| Crystal | Symmetry | Functional | Remark | Result |
|---|---|---|---|---|
| WMoS4 | Cm | MACE-MPA-0+D3(BJ) (machine-learned potential) | - | unit cell volume 422.6 Å³; number of atoms in the cell 24 |
| CdTe₄Zn₃ | #221 | PBEsol | - | unit cell volume 189.7 Å³; number of atoms in the cell 8 |
| Cu₃Li | #194 | PBEsol | - | unit cell volume 364.5 Å³; number of atoms in the cell 32 |
| Be₂Hf | #191 | MS0 | - | unit cell volume (3 atoms) 38.62 Å³; volume per atom 12.87 Å³ |
| Cu₂SSeSiTe₂Zn | #8 | HSE06 | - | unit cell volume (16 atoms) 372.2 Å³; volume per atom 23.26 Å³ |
| CrFe₁₂Ge₃ | #221 | r²SCAN | - | unit cell volume (16 atoms) 190.6 Å³ |
| Co7Sn | Fm-3m | MACE-MPA-0 (machine-learned potential) | - | unit cell volume (Z = 4) 385.2 Å³ |
| I₄K₂Se | #139 | r²SCAN | - | unit cell volume (Z = 2) 611.2 Å³ |
| AlAs₃Ga₂In₃P₃ | #157 | PET-OMat-S (machine-learned potential) | - | unit cell volume 301.1 Å³; number of atoms in the cell 12; volume per atom 25.09 Å³ |
| Na7Cu4As4 | Pm | r²SCAN | - | unit cell volume (Z = 1) 327.1 Å³ |
| B₄GaN₅ | #160 | PBEsol | - | unit cell volume (hexagonal axes) 206.2 Å³; number of atoms in the cell 30 |
| CePt₂Y | #38 | r²SCAN | - | unit cell volume (8 atoms) 183.8 Å³ |
| AlCu₂GaO₄ | #164 | PBE | - | unit cell volume 86.73 Å³; number of formula units Z 1 |
| cubic PTO | #221 | PBE+U | - | unit cell volume 63.21 Å³; number of formula units Z 1 |
| BiHf₄Sb₃Ti₈ | #8 | PBEsol | - | unit cell volume (32 atoms) 615.5 Å³; volume per atom 19.23 Å³ |
| Ag₃Al₄Ba₂In | #115 | r²SCAN | - | unit cell volume (Z = 1) 242.6 Å³ |
| TaSnTe4 | P3m1 | PBE+D3(BJ) | - | unit cell volume 171.0 Å³; number of atoms in the cell 6 |
| 3R-copper gallium oxide | - | r²SCAN | - | unit cell volume (hexagonal axes) 130.6 Å³; number of atoms in the cell 12 |
| Ba₃N₂S₂Sr₂ | #8 | mBEEF | doubtful: it relaxed to a cell whose proportions differ from the given one's by over 8% | unit cell volume 523.6 Å³; number of atoms in the cell 18 |
| N₄ScV₃ | #65 | PBEsol | - | unit cell volume (16 atoms) 143.7 Å³ |
| Nb2CrSe4 | C2/m | BLYP | doubtful | unit cell volume (Z = 2) 288.4 Å³; volume per atom 20.60 Å³ |
| rock-salt rubidium chloride | #225 | PBEsol | - | unit cell volume 280.2 Å³; number of formula units Z 4 |
| Co₃Pd₁₂ScTi₄ | #160 | PBEsol | - | unit cell volume (hexagonal axes) 842.4 Å³; number of formula units Z 3 |
| C₁₉H₁₄NP | #2 | r2SCAN+rVV10 | - | unit cell volume (Z = 2) 709.8 Å³ |